DFT results

1. monoclinic Sc4Rh2Cu3 (space group No. 12): r2SCAN N(EF) 0.54 per eV per atom
2. La7Pt4Au (space group Cm): r2SCAN N(EF) 0.78 per eV per atom
3. hexagonal PdGe (space group No. 194): r2SCAN N(EF) 0.39 per eV per atom
4. monoclinic Ba4PdAg2 (space group No. 12): r2SCAN N(EF) 0.60 per eV per atom
5. orthorhombic Zr4IrZn3 (space group No. 47): r2SCAN N(EF) 0.54 per eV per atom
6. monoclinic La3Fe2Al3 (space group No. 12): r2SCAN N(EF) 0.57 per eV per atom
7. monoclinic Zr5NbN6 (space group No. 12): r2SCAN N(EF) 0.33 per eV per atom
8. cubic CaLaPdPt (space group No. 216): r2SCAN N(EF) 0.53 per eV per atom
9. monoclinic CaLa2Pd4Ga2 (space group No. 12): r2SCAN N(EF) 0.61 per eV per atom
10. trigonal Au4In3Sn3 (space group No. 156): r2SCAN N(EF) 0.33 per eV per atom
11. tetragonal V3CrPt12 (space group No. 123): r2SCAN N(EF) 0.96 per eV per atom
12. VFe2Pd6 (space group C2/m): r2SCAN N(EF) 0.74 per eV per atom
13. monoclinic YPt8P2 (space group No. 12): r2SCAN N(EF) 0.40 per eV per atom
14. trigonal MnRhAsO6 (space group No. 163): r2SCAN+U N(EF) 0.41 per eV per atom
15. cubic Sc2RhAl (space group No. 225): r2SCAN N(EF) 0.51 per eV per atom
16. ZrTi2Au (space group Ama2): r2SCAN N(EF) 0.70 per eV per atom
17. tetragonal Sr2Pd3Ga4Si (space group No. 115): r2SCAN N(EF) 0.46 per eV per atom
18. orthorhombic Mg2Pd3Cu3 (space group No. 47): r2SCAN N(EF) 0.21 per eV per atom
19. HfCu6Al (space group Pmm2): r2SCAN N(EF) 0.37 per eV per atom
20. tetragonal La2MgAg4Ga3 (space group No. 115): r2SCAN N(EF) 0.69 per eV per atom
21. tetragonal VPt9Sn2 (space group No. 123): r2SCAN N(EF) 0.43 per eV per atom
22. tetragonal Ta5Mo4Au (space group No. 123): r2SCAN N(EF) 0.83 per eV per atom
23. rhombohedral LaY4Al2 (space group No. 166): r2SCAN N(EF) 0.77 per eV per atom
24. ZrMn2C2 (space group P-3m1): r2SCAN N(EF) 0.37 per eV per atom
25. Ce3PrNd2N6 (space group C2/m): r2SCAN N(EF) 0.52 per eV per atom
26. monoclinic La6RuPd2 (space group No. 14): r2SCAN N(EF) 1.01 per eV per atom
27. hexagonal La3PdIn5 (space group No. 189): r2SCAN N(EF) 0.40 per eV per atom
28. tetragonal Y4CuGa3 (space group No. 123): r2SCAN N(EF) 0.60 per eV per atom
29. rhombohedral Na4Np3ZrS8 (space group No. 166): r2SCAN N(EF) 0.17 per eV per atom
30. orthorhombic La3Ni4Ge4 (space group No. 71): r2SCAN N(EF) 0.76 per eV per atom
31. hexagonal Ca6Pd2Si (space group No. 189): r2SCAN N(EF) 0.60 per eV per atom
32. orthorhombic CrRh3Ga2 (space group No. 65): r2SCAN N(EF) 0.68 per eV per atom